Calculated properties

Task: estimate the N12-SX result for RbVN2 (space group Fd-3m, No. 227).
Answer: volume per atom 17.3 Å³ per atom

Task: estimate the r2SCAN+U result for NaBiMnF6 (space group P-31c, No. 163).
Answer: Mn-site μ_spin magnitude (incl. SOC) 4.26 Bohr magnetons

Task: estimate the HSE06 result for CrPaF6 (space group I4/mmm, No. 139).
Answer: largest unsigned sphere-projected magnetic moment among chromium sites 3.15 Bohr magnetons and largest unsigned sphere-projected magnetic moment among protactinium sites 0.81 Bohr magnetons

Task: estimate the r2SCAN+U result for Ruddlesden-Popper Sr3Fe2O6.
Answer: energy above the convex hull 0.0 meV/atom and density 5.14 g/cc

Q: What does optB88-vdW give for the Li_{Ag} defect in AgZn7Ga4 (space group P-3m1, No. 164) (1 in 4)?
A: The density of electronic states g(E) within roughly 0.4 eV on either side of the Fermi level is 0.273 states/eV per atom.

Q: What does r2SCAN+U give for Cs3BaNi2F9 (space group P-3m1, No. 164)?
A: The volume per atom is 17.5 Å³ per atom.

Task: estimate the r²SCAN result for Ru-99 Moessbauer spectrometry of YScRuIn (space group P4mm, No. 99).
Answer: Ru isomer shift relative to Ru metal -0.11 mm/s, Ru Mössbauer quadrupole coupling constant e²qQ 0.33 mm/s, electric field gradient V_zz at Ru 4.24 ×10²¹ V/m² and Ru-site field-gradient asymmetry parameter 0.00

Task: estimate the r2SCAN with HSE06 band edges result for the Br_{Se} defect in β-gallium sesquiselenide (site 4a at 0.13 0.41 0.36).
Answer: number of singly occupied orbitals in the +1 charge state 0.00, number of singly occupied orbitals in the 0 charge state 1 and number of singly occupied orbitals in the -1 charge state 0.00

Q: What does r²SCAN give for Tm2Ru2O7 (space group Fd-3m) (at 600 K)?
A: The phonon frequency below which 50% of the heat is carried is 51 cm^-1 and the phonon frequency below which 90% of the heat is carried is 229 cm^-1.

Q: What does r²SCAN give for Hf2TiNi4Ge4 (space group Immm, No. 71)?
A: The G is 94.6 GPa, the E-modulus is 240 GPa, the Poisson's ratio ν is 0.27, the density is 9.75 g/cc, the bulk modulus of elasticity is 170 GPa and the universal anisotropy index A^U is 0.11.

Task: estimate the r²SCAN result for MgZrTa (space group Cmme, No. 67).
Answer: electric field gradient V_zz at Mg -0.74 ×10²¹ V/m², Mg-site field-gradient asymmetry parameter 0.52, magnitude of the Mg quadrupole coupling constant 3.55 MHz, highest nuclear quadrupole resonance frequency of magnesium 1.02 MHz, electric field gradient V_zz at Zr 6.26 ×10²¹ V/m² and Zr-site field-gradient asymmetry parameter 0.39

Q: What does a dielectric-dependent hybrid + SOC give for Sr0.5Pb0.5ZrO3/PbHfO3 on Sr0.5Pb0.5ZrO3(001) (remark: this method failed a lab check: barrier for electrons)?
A: The conduction band offset of PbHfO3 with respect to Sr0.5Pb0.5ZrO3 is -0.958 eV.

Q: What does GGA-PBEsol give for Li2SiTeO6 (space group R3, No. 146)?
A: The lowest ω_opt(Γ) (< 0 if imaginary) is 207.0 cm^-1, the average high-frequency dielectric constant is 3.476, the long-wavelength index of refraction (isotropic average) is 1.864 and the birefringence (n_e − n_o) is -0.217.

Task: estimate the r2SCAN+rVV10 result for InAsTe3 (space group P2_1/m, No. 11).
Answer: volume per atom 30.2 Å³ per atom

Task: estimate the r2SCAN+rVV10 result for KCoS2 (space group R3m, No. 160).
Answer: electron effective mass 0.55 m0

Q: What does r²SCAN give for Hf2Mn2Si2C (space group C2/m, No. 12)?
A: The per-atom electron population of the occupied Hf(5d) states is 3.1, the DOS-weighted average of E − E_F over occupied Hf 5d states is -3.09 eV, the per-atom electron population of the occupied Mn(3d) states is 5.9, the DOS-weighted average of E − E_F over occupied Mn 3d states is -2.40 eV, the per-atom electron population of the occupied Si(3p) states is 3.0 and the DOS-weighted average of E − E_F over occupied Si 3p states is -3.93 eV.